First-principles data

Task: estimate the r²SCAN result for a substitutionally disordered alloy of Zr2NiP1.5As0.5 in P6_3/mmc.
Answer: V/N 16.4 Å³/atom